Computed values

Compound	Space group	Method	G0W0 onset of fast impact ionisation for electrons [eV]	Calculated Eg (G0W0, as used in the ionization rates) [eV]	Onset energy of fast impact ionization for holes (G0W0) [eV]	G_0W_0 lifetime τe at E − E_CBM = 15 eV [fs]
O2 Sb2 Sr5	Ima2, no. 46	G0W0 from r2SCAN	5.37	2.53	7.9	0.43